Sr3In2P4 (space group Pnnm), at 600 K
functional: r2SCAN+rVV10
median v_g (heat carriers, highest-κ direction): 2.0 km s⁻¹
median lifetime of phonons carrying heat along the best-conducting direction: 5.7 ps

ZnAs2O4 (space group P21/c), holes
functional: r2SCAN + SOC
Seebeck coefficient (1e+18 cm⁻³ doping, 300 K): 709 uV/K
Seebeck coefficient (1e+19 cm⁻³ doping, 300 K): 510 uV/K
Seebeck coefficient (1e+20 cm⁻³ doping, 300 K): 313 uV/K
Seebeck coefficient (1e+21 cm⁻³ doping, 300 K): 122 uV/K